DFT results

- CsRbNa2Ti2O6 in Amm2: PBEsol volume of the unit cell (24 atoms) 364.5 Å³
- MgKGeS3 in Cm: r²SCAN unit cell volume 570.7 Å³, number of formula units Z 4
- lacunar spinel V4GaS8 in F-43m: SCAN volume of the unit cell (Z = 4) 907.9 Å³
- D03 LaMg3: PBEsol unit cell volume (Z = 4) 409.4 Å³
- SiS2 in Pna21: PET-OMAD-S (machine-learned potential) unit-cell volume 258.8 Å³, number of formula units Z 4, volume per atom 21.56 Å³
- Al3Ru2Nb3 in Pmm2: PBE unit cell volume 126.3 Å³, number of formula units Z 1
- MnTa7Ti4 in P4/mmm: PBEsol cell volume 199.2 Å³, number of atoms in the cell 12
- Ni4Sb3S5 in R3: r²SCAN unit cell volume (hexagonal axes, 36 atoms) 606.0 Å³
- Pd9CrTi2 in P4/mmm: r²SCAN unit cell volume (12 atoms) 177.7 Å³, volume per atom 14.81 Å³
- VCoTe4 in Pmn21: r2SCAN+rVV10 cell volume V 586.8 Å³, number of formula units Z 4
- NiAg3 in I4/mmm: r²SCAN (remark: doubtful) unit cell volume 124.2 Å³, number of atoms in the cell 8, volume per atom 15.52 Å³
- MnLaS3 in Pnma: r²SCAN unit cell volume (Z = 4) 406.2 Å³